Simulation summary

Rb3Tm2BiS6 [C2/m] by r²SCAN+rVV10 -> mean Bader basin volume (Rb) 27.0 Å³, mean Bader basin volume (Tm) 14.7 Å³, mean Bader basin volume (Bi) 22.0 Å³, mean Bader basin volume (S) 31.6 Å³
Mg4As2O [I4/mmm, tetragonal] by QSGW with the vertex -> band gap by QSGW with the vertex 2.46 eV, least direct gap by QSGW with the vertex 2.83 eV
Co2SeS [P2, monoclinic] by r²SCAN+rVV10 -> largest spin moment within a sphere 1.69 μB
La6Sb3As2Te [C2/m, monoclinic] by r²SCAN+rVV10 -> plasma frequency 2.62 eV, rms Fermi velocity 6.28 ×10⁵ m/s, resistivity times mean free path 46.0 ×10⁻¹⁶ Ω m², lowest plasma frequency 2.24 eV, highest plasma frequency 2.87 eV, resistivity times mean free path along best axis 39.5 ×10⁻¹⁶ Ω m²
Ni2AuCu [I-4m2], neutral Ni vacancy (site 1 of 2), 32-atom cell by r2SCAN -> density of states within about 0.4 eV of the Fermi level 0.843 states/eV per atom, spin polarisation near the Fermi level -61.23 %, net spin moment of the cell 9.058 μB, largest spin moment on one atom 0.729 μB
Zn4Ti [Imma, orthorhombic] by r2SCAN -> energy of formation -0.2 eV per atom
(041)-oriented In2CuSc surface [Cmcm, orthorhombic] by r²SCAN+rVV10 -> work function 4.1 eV
CdTe0.375Se0.625 [P63mc, hexagonal], configurationally random alloy by r²SCAN+rVV10 -> mean nearest neighbour distances (Cd–Se) 2.66 Å, mean nearest neighbour distances (Cd–Te) 2.80 Å
TiCo2Al2 [R3m], -3% uniaxial strain along [0001] by r2SCAN -> density of states within about 0.2 eV of the Fermi level 0.830 states/eV per atom, spin polarisation near the Fermi level -35.00 %, largest spin moment on one atom 1.013 μB
AgPSe2 [P212121] by r²SCAN+rVV10 -> energy above hull 117 meV/atom, cohesive energy 3.05 eV/atom, density 4.83 g/cm³
crystalline Zr3AlN4 on a HfO2 substrate, with 7 O/nm² at the interface by r2SCAN (remark: a learned potential made the glass; this method failed its lab check) -> effective work function 4.322 eV
CdMoTeO6 [P-421m] by r²SCAN+rVV10 -> mean electron mass 1.60 electron masses
(103)-oriented BiY2O2 surface [I4/mmm, tetragonal] by r2SCAN -> work function 3.6 eV
CuAu-ordered InAlAs2 [P-4m2] by r2SCAN -> powder d 46.7 pm/V, largest d with pump and harmonic polarised alike 63.8 pm/V, Miller ratio 0.069 pm/V
Rh(111)/fluorite-type PbF2(110) interface by r²SCAN+rVV10 (remark: this method failed a lab check: a work of adhesion's change between two substrates) -> work of separation 0.730 J/m², work of adhesion (at most twice the metal's surface energy) 0.728 J/m², contact angle 137 degrees
YMgAlS4 [Imma] by HSE06 -> calculated band gap 2.1 eV